First-principles data

AgBiS2 (P-3m1); r²SCAN+rVV10; volume of the unit cell 574.6 Å³; number of atoms in the cell 24; volume per atom 23.94 Å³
Ca4AgO5 (I4/m); r2SCAN meta-GGA; cell volume V (Z = 2) 270.0 Å³
Rb2LiYCl6 (Fm-3m); r²SCAN+rVV10; cell volume V (Z = 4) 1077 Å³
Fe2CoAuN (P4/mmm); GGA-PBEsol; conventional cell volume (Z = 1) 55.14 Å³
BaTiV2O8 (P-3m1); r2SCAN meta-GGA; cell volume V (Z = 1) 187.3 Å³
IrPd2Ge4 (P-1); PET-MAD-S 1.6 (machine-learned potential); volume of the conventional unit cell 118.7 Å³; number of atoms in the cell 7; volume per atom 16.95 Å³
perovskite CsCaF3; GGA-PBE; unit cell volume 96.29 Å³; number of atoms in the cell 5
Pt2TiSi (Pmc21); GGA-PBE; unit-cell volume (8 atoms) 124.2 Å³
Sc2CI2 (R-3m); r²SCAN+rVV10; cell volume V (hexagonal axes) 347.6 Å³; number of formula units Z 3; volume per atom 23.17 Å³
RbAlTe2 (C2/c); r²SCAN+D3(BJ); volume of the unit cell 603.6 Å³; number of atoms in the cell 16; volume per atom 37.73 Å³
Sr5Fe5O14 (Pmmm); r²SCAN+U; volume of the unit cell (Z = 2) 576.0 Å³; volume per atom 12.00 Å³
GdTiSi (P4/nmm); GGA-PBE; unit-cell volume (6 atoms) 125.7 Å³
bcc Cr; optB88-vdW; cell volume V 23.30 Å³; number of atoms in the cell 2
ZrPtPdMg (F-43m); HSE03; unit cell volume 276.0 Å³; number of formula units Z 4; volume per atom 17.25 Å³
Pt4In (Imma); r²SCAN+rVV10; unit cell volume (Z = 4) 322.1 Å³; volume per atom 16.10 Å³
TaPdGe (Pnma); r2SCAN meta-GGA; conventional cell volume (12 atoms) 189.1 Å³
Mg3Pt12Si (P4/mmm); r2SCAN meta-GGA; unit cell volume 239.8 Å³; number of formula units Z 1; volume per atom 14.99 Å³
TaAu3 (P4/mmm); DFT-LDA; unit-cell volume (4 atoms) 66.88 Å³
Ra3SnSi3Se (Cc); r²SCAN+rVV10; volume of the conventional unit cell 1090 Å³; number of formula units Z 4
ScGaIn2O6 (R3); SevenNet-0 (machine-learned potential); cell volume V (hexagonal axes, 30 atoms) 382.0 Å³
Be2Hg4Te5Se (Cm); HSE06 hybrid DFT; unit-cell volume 698.8 Å³; number of formula units Z 2; volume per atom 29.12 Å³
Ga3In2Bi5 (I-4m2); GGA-PBEsol; unit cell volume 683.4 Å³; number of formula units Z 2
CaF2 (Pmc21); GGA-PBE; unit cell volume (6 atoms) 88.22 Å³; volume per atom 14.70 Å³
ordered Ga0.6Al0.4P0.8Sb0.1As0.1 (Pm); GFN1-xTB (tight binding); unit-cell volume (20 atoms) 453.9 Å³